{"compound": "MgRh3", "space_group": "Pm-3m", "method": "r²SCAN", "volume of the unit cell (Z = 1) [Å³]": 56.80}
{"compound": "antiperovskite Co3SnC", "method": "r²SCAN", "conventional cell volume [Å³]": 55.95, "number of atoms in the cell": 5, "volume per atom [Å³]": 11.19}
{"compound": "neptunium hexaboride", "space_group": "P4/mmm", "method": "LDA", "cell volume [Å³]": 64.86, "number of atoms in the cell": 7}
{"compound": "Sr4Pd4Al", "space_group": "P4_2/n", "method": "r²SCAN", "cell volume (18 atoms) [Å³]": 487.6, "volume per atom [Å³]": 27.09}
{"compound": "PdAg3", "space_group": "I4/mmm", "method": "GGA-PBEsol", "conventional cell volume [Å³]": 128.4, "number of formula units Z": 2}
{"compound": "LaLuO3", "space_group": "P3m1", "method": "MACE-MPA-0 (machine-learned potential)", "volume of the unit cell [Å³]": 73.37, "number of formula units Z": 1, "volume per atom [Å³]": 14.67}
{"compound": "rocksalt zinc monoxide", "space_group": "Fm-3m", "method": "PBE+D3", "volume of the unit cell (8 atoms) [Å³]": 78.93}
{"compound": "AuCuInGaTe3Se", "space_group": "P1", "method": "r²SCAN", "cell volume (Z = 1) [Å³]": 230.7, "volume per atom [Å³]": 28.83}
{"compound": "NaLiIn2Te4", "space_group": "I-4", "method": "GGA-PBEsol", "unit cell volume [Å³]": 563.8, "number of formula units Z": 2, "volume per atom [Å³]": 35.24}
{"compound": "Mg2CdZnTeSO2", "space_group": "Pm", "method": "GGA-PBEsol", "unit cell volume (8 atoms) [Å³]": 148.2}
{"compound": "SnMg3O4", "space_group": "P-4m2", "method": "r²SCAN", "unit-cell volume [Å³]": 107.8, "number of atoms in the cell": 8}
{"compound": "hcp titanium", "method": "GGA-PBE", "unit cell volume [Å³]": 34.68, "number of atoms in the cell": 2}
{"compound": "Cu2HgGeSe2Te2", "space_group": "Fmm2", "method": "PET-MAD-S 1.6 (machine-learned potential)", "unit cell volume (Z = 4) [Å³]": 831.5}
{"compound": "ZrIrNi", "space_group": "P21/m", "method": "PET-OMat-S (machine-learned potential)", "unit cell volume [Å³]": 96.46, "number of atoms in the cell": 6}
{"compound": "Ga2SnTe", "space_group": "I-42d", "method": "r²SCAN", "volume of the conventional unit cell [Å³]": 480.3, "number of formula units Z": 4}
{"compound": "Rb4PdC16Br6", "space_group": "Cm", "method": "r2SCAN+rVV10", "volume of the conventional unit cell [Å³]": 2096, "number of formula units Z": 4, "volume per atom [Å³]": 19.41}